First-principles data

According to r²SCAN+rVV10, hole self-trapping in Au₂SrS₂ (No. 141) (remark: no self-trapped carrier was found) has a trapping energy of 0.00 eV.
According to r²SCAN+rVV10, an electron trapped by its own lattice distortion in Cd₂HgTe₃ (No. 36) (remark: no self-trapped carrier was found) has a trapping energy of 0.00 eV.
At the DFT-r2SCAN level, hole self-trapping in Ti₂CaO₅ (No. 55) shows a trapping energy of 0.72 eV, a level above valence band of 2.29 eV and a distortion energy of 1.57 eV.
At the r²SCAN+rVV10 level, hole self-trapping in alpha-Zr(HPO₄)₂·H₂O (remark: The perfect crystal gains by a distortion that a defect or a carrier set off in another calculation, so it is probably unstable at 0 K, and these numbers are for the undistorted form) shows a trapping energy of 1.23 eV, a level above valence band of 3.30 eV, a distortion energy of 2.07 eV and a hopping barrier of 0.38 eV.
According to DFT-r2SCAN, a self-trapped electron in BiScO3 (R3c) has a trapping energy of 0.46 eV, a level below conduction band of 2.19 eV, a distortion energy of 1.73 eV and a hopping barrier of 0.46 eV.
At the DFT-r2SCAN level, hole self-trapping in ZnLaSbO (No. 129) (remark: no self-trapped carrier was found) shows a trapping energy of 0.00 eV.
At the DFT-r2SCAN level, hole self-trapping in ordered Ba₀.₅Sr₀.₅O (No. 166) shows a trapping energy of 0.42 eV, a level above valence band of 1.57 eV and a distortion energy of 1.15 eV.
According to DFT-r2SCAN, an electron trapped by its own lattice distortion in CsSbP₂O₈ (No. 147) has a trapping energy of 1.34 eV, a level below conduction band of 2.92 eV, a distortion energy of 1.58 eV and a hopping barrier of 0.67 eV.
According to DFT-r2SCAN, an electron trapped by its own lattice distortion in K₂ZnSbS₄H (No. 2) has a trapping energy of 0.64 eV, a level below conduction band of 1.73 eV and a distortion energy of 1.09 eV.
At the r²SCAN+rVV10 level, a self-trapped electron in Ba2YGaTe5 (Cmc21) (remark: no self-trapped carrier was found) shows a trapping energy of 0.00 eV.
According to DFT-r2SCAN, a self-trapped hole in Ag2SiO3 (P212121) has a trapping energy of 0.23 eV, a level above valence band of 0.74 eV, a distortion energy of 0.51 eV and a hopping barrier of 0.11 eV.
At the DFT-r2SCAN level, hole self-trapping in MoCaSr₂O₆ (No. 14) shows a trapping energy of 0.89 eV, a level above valence band of 2.15 eV, a distortion energy of 1.26 eV and a hopping barrier of 0.39 eV.
According to DFT-r2SCAN, hole self-trapping in gallium(II) oxide (No. 92) has a trapping energy of 0.51 eV, a level above valence band of 1.43 eV, a distortion energy of 0.92 eV and a hopping barrier of 0.20 eV.
At the DFT-r2SCAN level, a self-trapped hole in Mg2CdZnS4 (I-42m) (remark: no self-trapped carrier was found) shows a trapping energy of 0.00 eV.
According to DFT-r2SCAN, a self-trapped electron in AgAlGe2O6 (C2/c) (remark: no self-trapped carrier was found) has a trapping energy of 0.00 eV.
At the r²SCAN+rVV10 level, a self-trapped electron in α-BeCl2 (Ibam) shows a trapping energy of 0.83 eV, a level below conduction band of 4.01 eV and a distortion energy of 3.18 eV.
According to r²SCAN+rVV10, hole self-trapping in GaBiTe (No. 8) (remark: no self-trapped carrier was found) has a trapping energy of 0.00 eV.
According to r²SCAN+rVV10, a self-trapped electron in GaSe2 (P1) (remark: no self-trapped carrier was found) has a trapping energy of 0.00 eV.
At the r²SCAN+rVV10 level, a self-trapped hole in ThCl4 (I41/amd) shows a trapping energy of 0.72 eV, a level above valence band of 2.34 eV and a distortion energy of 1.62 eV.
At the DFT-r2SCAN level, an electron trapped by its own lattice distortion in beta-tricalcium dinitride (remark: no self-trapped carrier was found) shows a trapping energy of 0.00 eV.
According to r²SCAN+rVV10, an electron trapped by its own lattice distortion in Sn₂Zr₃Se₈ (No. 12) (remark: no self-trapped carrier was found) has a trapping energy of 0.00 eV.